Calculated properties

monoclinic La2ZnPtO6 (P2_1/c), CB electrons | r2SCAN+SOC | highest power factor over relaxation time (300 K): 14 ×10¹⁰ W/(m K² s) | highest power factor over relaxation time (600 K): 34 ×10¹⁰ W/(m K² s) | highest power factor over relaxation time (900 K): 49 ×10¹⁰ W/(m K² s)
monoclinic calcium dihydrogen diphosphate (CaH2P2O7) (C2/c), CB electrons | HSE06+SOC | highest power factor over relaxation time (300 K): 3.0 ×10¹⁰ W/(m K² s) | highest power factor over relaxation time (600 K): 8.4 ×10¹⁰ W/(m K² s) | highest power factor over relaxation time (900 K): 16 ×10¹⁰ W/(m K² s)
YInS2 (R3m), holes | r2SCAN+SOC | highest power factor over relaxation time (300 K): 2.9 ×10¹⁰ W/(m K² s) | highest power factor over relaxation time (600 K): 7.7 ×10¹⁰ W/(m K² s) | highest power factor over relaxation time (900 K): 14 ×10¹⁰ W/(m K² s)
trigonal LaPtSbO6 (P312), hole carriers | r2SCAN+SOC (remark: The holes are so heavy that they may hop rather than move in bands, which the calculation assumes) | highest power factor over relaxation time (300 K): 12 ×10¹⁰ W/(m K² s) | highest power factor over relaxation time (600 K): 13 ×10¹⁰ W/(m K² s) | highest power factor over relaxation time (900 K): 12 ×10¹⁰ W/(m K² s)